DFT results

Cu15AuZn4 (P4/mmm, #123)
functional: DFT (r2SCAN)
permittivity at 633 nm (ε1): -14
permittivity at 633 nm (ε2): 4.7

Co2PdSe4 (C2/m, #12)
functional: DFT (r2SCAN)
permittivity at 633 nm (ε1): -2.2
permittivity at 633 nm (ε2): 18

Ca4AuBiO (I4mm, #107)
functional: r²SCAN+rVV10
permittivity at 633 nm (ε1): 6.2
permittivity at 633 nm (ε2): 3.4

YAu3Zn2 (P63/mmc, #194)
functional: DFT (r2SCAN)
permittivity at 633 nm (ε1): -14
permittivity at 633 nm (ε2): 18

Nb2MoB6 (P6/mmm, #191)
functional: DFT (r2SCAN)
permittivity at 633 nm (ε1): -14
permittivity at 633 nm (ε2): 23

YPdGa (P-6m2)
functional: DFT (r2SCAN)
permittivity at 633 nm (ε1): -10
permittivity at 633 nm (ε2): 14

MnNiRhIn (F-43m, #216)
functional: DFT (r2SCAN)
permittivity at 633 nm (ε1): -2.5
permittivity at 633 nm (ε2): 15

Y3CBi (P4/mbm)
functional: DFT (r2SCAN)
permittivity at 633 nm (ε1): -0.19
permittivity at 633 nm (ε2): 8.0

Cs2Mg5Sn3 (I4/mmm, #139)
functional: DFT (r2SCAN)
permittivity at 633 nm (ε1): 16
permittivity at 633 nm (ε2): 23

In3Ga2Bi2 (C2/m, #12)
functional: r²SCAN+rVV10
permittivity at 633 nm (ε1): -23
permittivity at 633 nm (ε2): 32

Ba3Mg2Al7 (R-3m)
functional: DFT (r2SCAN)
permittivity at 633 nm (ε1): -6.5
permittivity at 633 nm (ε2): 25

Ba2ScTiS6 (R-3m, #166)
functional: DFT (r2SCAN)
permittivity at 633 nm (ε1): 4.9
permittivity at 633 nm (ε2): 7.3

Ca2LaN (P4/nmm, #129)
functional: r²SCAN+rVV10
permittivity at 633 nm (ε1): -6.3
permittivity at 633 nm (ε2): 5.0

Y4AsSe3 (I4/mmm)
functional: DFT (r2SCAN)
permittivity at 633 nm (ε1): -1.9
permittivity at 633 nm (ε2): 1.5

KAu (Pm-3m, #221)
functional: DFT (r2SCAN)
permittivity at 633 nm (ε1): 12
permittivity at 633 nm (ε2): 1.1

NiIn2 (Fm-3m, #225)
functional: DFT (r2SCAN)
permittivity at 633 nm (ε1): -1.2
permittivity at 633 nm (ε2): 12

PtAuZn6 (C2/m, #12)
functional: DFT (r2SCAN)
permittivity at 633 nm (ε1): -19
permittivity at 633 nm (ε2): 21

HfP2 (Pnma, #62)
functional: DFT (r2SCAN)
permittivity at 633 nm (ε1): 13
permittivity at 633 nm (ε2): 16

MgHf2Cu6 (P6/mmm, #191)
functional: DFT (r2SCAN)
permittivity at 633 nm (ε1): -12
permittivity at 633 nm (ε2): 13

GdCo2Si2 (I4/mmm, #139)
functional: DFT (r2SCAN)
permittivity at 633 nm (ε1): -0.45
permittivity at 633 nm (ε2): 14

Hf2InAl (P4/mmm, #123)
functional: DFT (r2SCAN)
permittivity at 633 nm (ε1): 0.50
permittivity at 633 nm (ε2): 16

Li15Si4 (I-43d, #220)
functional: DFT (r2SCAN)
permittivity at 633 nm (ε1): 5.0
permittivity at 633 nm (ε2): 12

Ti6Ta2Mo (P-3, #147)
functional: DFT (r2SCAN)
permittivity at 633 nm (ε1): -5.6
permittivity at 633 nm (ε2): 29

Cs2HgI (Cmcm)
functional: r²SCAN+rVV10
permittivity at 633 nm (ε1): 1.9
permittivity at 633 nm (ε2): 1.9